Simulation summary

r²SCAN gives Li2O4PdRb2 in C2/m an average atomic basin volume of rubidium from Bader analysis of 21.2 Å^3, an average atomic basin volume of lithium from Bader analysis of 2.7 Å^3, an average atomic basin volume of palladium from Bader analysis of 11.9 Å^3 and an average atomic basin volume of oxygen from Bader analysis of 14.1 Å^3.
r²SCAN gives Ga2La5Ru in Pbam an average atomic basin volume of lanthanum from Bader analysis of 26.7 Å^3, an average atomic basin volume of ruthenium from Bader analysis of 32.5 Å^3 and an average atomic basin volume of gallium from Bader analysis of 34.6 Å^3.
r²SCAN gives IrMo3V4 in P4/mmm an average atomic basin volume of vanadium from Bader analysis of 10.1 Å^3, an average atomic basin volume of molybdenum from Bader analysis of 17.0 Å^3 and an average atomic basin volume of iridium from Bader analysis of 21.4 Å^3.
r²SCAN gives Co5Fe2 in P-1 an average atomic basin volume of iron from Bader analysis of 10.9 Å^3 and an average atomic basin volume of cobalt from Bader analysis of 11.3 Å^3.
r²SCAN predicts that Be7Rh5 in Immm has an average atomic basin volume of rhodium from Bader analysis of 21.3 Å^3 and an average atomic basin volume of beryllium from Bader analysis of 2.3 Å^3.
r²SCAN predicts that Ti6CuZn in P4/mmm has an average atomic basin volume of titanium from Bader analysis of 14.0 Å^3, an average atomic basin volume of copper from Bader analysis of 21.3 Å^3 and an average atomic basin volume of zinc from Bader analysis of 21.6 Å^3.
r²SCAN gives Sc2O2S in P63/mmc an average atomic basin volume of scandium from Bader analysis of 8.9 Å^3, an average atomic basin volume of oxygen from Bader analysis of 12.9 Å^3 and an average atomic basin volume of sulfur from Bader analysis of 23.9 Å^3.
r²SCAN predicts that B15Ir12Zr4 in P-1 has an average atomic basin volume of zirconium from Bader analysis of 11.2 Å^3, an average atomic basin volume of iridium from Bader analysis of 16.5 Å^3 and an average atomic basin volume of boron from Bader analysis of 7.0 Å^3.
r2SCAN+rVV10 predicts that Sr2Eu2Bi2O in I4/mmm has an average atomic basin volume of strontium from Bader analysis of 21.9 Å^3, an average atomic basin volume of europium from Bader analysis of 20.6 Å^3, an average atomic basin volume of bismuth from Bader analysis of 54.9 Å^3 and an average atomic basin volume of oxygen from Bader analysis of 15.6 Å^3.
r²SCAN predicts that AgCuGaSc in F-43m has an average atomic basin volume of scandium from Bader analysis of 10.8 Å^3, an average atomic basin volume of copper from Bader analysis of 16.4 Å^3, an average atomic basin volume of silver from Bader analysis of 19.9 Å^3 and an average atomic basin volume of gallium from Bader analysis of 17.1 Å^3.
r2SCAN+U predicts that F7In3Np in Cm has an average atomic basin volume of indium from Bader analysis of 31.4 Å^3, an average atomic basin volume of neptunium from Bader analysis of 17.4 Å^3 and an average atomic basin volume of fluorine from Bader analysis of 17.0 Å^3.
r²SCAN gives Cu4In3Sn in Pmm2 an average atomic basin volume of copper from Bader analysis of 15.0 Å^3, an average atomic basin volume of indium from Bader analysis of 19.9 Å^3 and an average atomic basin volume of tin from Bader analysis of 21.6 Å^3.